Calculated properties

## InGaAlN<sub>3</sub> [No. 156]
GGA-PBEsol results
remark: without LO-TO splitting
highest phonon wavenumber at q = 0 (without LO–TO splitting): 755 cm⁻¹

## SrCu<sub>2</sub>SiSe<sub>4</sub> [No. 23]
r²SCAN results
conduction-band effective mass: 0.40 m_e

## Cs<sub>2</sub>SrP<sub>2</sub>O<sub>7</sub> [No. 15]
r²SCAN results
unsigned quadrupole coupling constant (QCC) of Sr: 32.5 MHz
position of the highest-frequency peak in the strontium NQR spectrum: 5.36 MHz
electric field gradient V<sub>zz</sub> at P: 6.67 ×10²¹ V/m²
asymmetry parameter of the electric field gradient at P: 0.06

## rutile MnF<sub>2</sub>, wavelength: 193
HSE results
n(193 nm, HSE06): 1.63
birefringence at 193 nm from the HSE06 band structure: 0.008

## Hg<sub>2</sub>Mg<sub>4</sub>S<sub>3</sub>Se<sub>3</sub> [No. 156]
MACE-MPA-0+D3(BJ) (machine-learned potential) results
B<sub>0</sub>: 53 GPa

## hexagonal ScB<sub>2</sub> (0001) on top of hexagonal GaN (10-10), lattice match 2
r2SCAN+rVV10 results
remark: this method failed a lab check: work of separation
ideal work of separation: 3.36 J m⁻²

## Cs<sub>2</sub>LiInBi<sub>2</sub> [No. 72]
r2SCAN shifted to the HSE06 gap+SOC results
refractive index n<sub>a</sub> at 589 nm: 2.94
n (E ∥ b, λ = 589 nm): 3.06
real part of the refractive index for E ∥ c at 589 nm: 3.14

## Al<sub>2</sub>Ga<sub>3</sub>N<sub>3</sub>O<sub>3</sub> [No. 25]
HSE results
B<sub>0</sub>: 127 GPa

## Ni<sub>3</sub>RhGa<sub>4</sub> [No. 146]
r²SCAN results
volume: 13 Å3/atom

## Cs<sub>3</sub>Mo<sub>2</sub>Cl<sub>9</sub> [No. 194]
r2SCAN+U+rVV10 results
298 K rms displacement ⟨u_c²⟩^(1/2) of cesium atoms: 0.166 angstrom
√⟨u_⊥c²⟩ of Cs at 298 K: 0.155 angstrom
298 K rms displacement ⟨u_c²⟩^(1/2) of molybdenum atoms: 0.131 angstrom
√⟨u_⊥c²⟩ of Mo at 298 K: 0.121 angstrom
298 K rms displacement ⟨u_c²⟩^(1/2) of chlorine atoms: 0.155 angstrom
√⟨u_⊥c²⟩ of Cl at 298 K: 0.148 angstrom

## BeP<sub>2</sub> [No. 14], +1% biaxial strain in (010), no Poisson relaxation
HSE results
theoretical E<sub>g</sub>: 1.8 eV

## Sr<sub>2</sub>HfO<sub>4</sub> [No. 55], (001) plane strained biaxially by -3%
r²SCAN results
lowest Γ-point phonon frequency excluding acoustic modes (imaginary reported as negative): 58.47 cm⁻¹

## Sr<sub>3</sub>Al<sub>2</sub>Sn<sub>2</sub> [No. 71]
HSE06+SOC results
undoped electrical conductivity over relaxation time at 300 K: 120 ×10¹⁸ per Ω m s
undoped electrical conductivity over relaxation time at 600 K: 120 ×10¹⁸ per Ω m s
undoped electrical conductivity over relaxation time at 900 K: 120 ×10¹⁸ per Ω m s

## Hf3Ta2N5 [C2/m]
r²SCAN results
shortest center-to-vertex distance in the Ta coordination polyhedron: 2.212 angstrom
longest Ta bond length in the first coordination shell: 2.352 angstrom

## Li<sub>2</sub>BaSiO<sub>4</sub> [No. 185]
r²SCAN results
high-frequency relative permittivity: 2.92
ε<sub>ion</sub>: 9.42
refractive index: 1.71
birefringence Δn: 0.003
sub-bandgap reflectance: 0.068
clamped-ion polarisability: 9.32 Å³ per formula unit

## CoPd<sub>7</sub> [No. 139], (101) surface, outermost layer Pd, subsurface Pd, Pd, Pd, Pd and Co
r²SCAN results
workfunction: 4.9 eV